Simulation summary

Ba2CaWO6 (barium calcium tungstate) (I4/m, no. 87), substitutional fluorine on the oxygen site, site 8h at 0.24 0.3 0 by r2SCAN with HSE06 band edges (remark: further charges may be stable) -> zero-phonon line energy E_ZPL for capture of a hole by the defect with charge 0 3.79 eV, relaxation energy for hole capture in charge state 0 0.91 eV, average phonon energy for hole capture in charge state 0 83 meV, Huang–Rhys factor (lower bound) for hole capture in the 0 charge state 11.0, classical activation energy for non-radiative capture of a hole by the defect with charge 0 2.27 eV, Eem (radiative h⁺ capture, initial charge 0) 2.88 eV
Sn3F8 (tritin octafluoride) (P21/c, no. 14) by r2SCAN+rVV10 and r2SCAN -> peak center of the strongest Raman line 568 1/cm, area fraction of the most intense Raman line in per cent 56, scattering efficiency of the strongest Raman line 230 ×10⁻⁹ per cm per sr, Raman scattering efficiency dS/dΩ summed over all modes 410 ×10⁻⁹ per cm per sr, Tr(ε∞)/3 2.96
AuSb2Xe2F12 (P-1, no. 2) by r2SCAN+rVV10 -> root-mean-square displacement of xenon atoms along a at 298 K 0.192 Å, RMS atomic displacement (Xe, b axis, 298 K) 0.162 Å, rms vibrational amplitude of xenon in the c direction at 298 K 0.153 Å, root-mean-square displacement of fluorine atoms along a at 298 K 0.190 Å, RMS atomic displacement (F, b axis, 298 K) 0.196 Å, rms vibrational amplitude of fluorine in the c direction at 298 K 0.190 Å
Ga2Ba3O6 (C2/c, no. 15), neutral missing oxygen atom, O-rich by DFT-r2SCAN -> formation energy 4.0 eV
Ru2ZrBa3O9 (P63/mmc, no. 194) by DFT-HSE06 -> largest magnitude of the magnetisation integrated over one Ru-centred atomic sphere 0.89 Bohr magnetons
Sc3YO8 (Cm, no. 8), +1.6% biaxial strain in the (010) plane by HSE06+BSE -> binding energy of the lowest Q = 0 exciton 1.079 eV, EX (lowest bright state) 4.175 eV, real part of the complex refractive index at 589 nm with excitonic effects 2.126
YAgTe2 (P-421m) by DFT-r2SCAN -> enthalpy of formation -1.1 eV per atom
ThTe3 (P21/m), at 300 K by r2SCAN+rVV10 -> median group velocity of heat-carrying phonons along the direction of highest thermal conductivity 1.2 km/s, κ-weighted median phonon lifetime for transport along the most conductive direction 21 ps
Pb4GeSn3 (Cmm2, no. 35), +2.4% uniaxial strain along [001] by DFT (LDA) -> mean atomic volume 36 A^3/atom
W6VTa (Cmmm, no. 65) by DFT-r2SCAN -> bulk elastic modulus 291 GPa
PuBr3-type neodymium bromide, at 600 K by r2SCAN+rVV10 -> lattice thermal conductivity along the a axis within a single 100 nm grain 1.3 W/(m·K), grain-interior phonon thermal conductivity parallel to b at 100 nm grain size 0.28 W/(m·K), intragranular κ_lat along the c axis (grain size 100 nm) 1.1 W/(m·K)
SnCdYb (P-62m, no. 189) by DFT-r2SCAN -> (ρλ)_max (worst transport axis) 170 ×10⁻¹⁶ Ω m²
Mg4Te3S (Pmn21, no. 31), magnesium self-interstitial by r2SCAN+rVV10 with HSE06 band edges (remark: further charges may be stable) -> unpaired-electron count n_unp at a net charge of +2 0.00, unpaired-electron count n_unp at a net charge of +1 1, unpaired-electron count n_unp at a net charge of 0 0.00
Gd6As2PSb3 (C2/m) by MACE-MPA-0 (machine-learned potential) -> bulk elastic modulus 66 GPa
RhMnTiSi (F-43m, no. 216) by DFT-r2SCAN -> bulk elastic modulus 240 GPa
Ga2Mg2S5 (P-3m1, no. 164), +1% biaxial strain in the (0001) plane by PET-OMat-S+D3(BJ) (machine-learned potential) -> strain energy per atom 1.729 meV atom⁻¹, mean in-plane stress σ∥ (positive = tensile) 1.367 GPa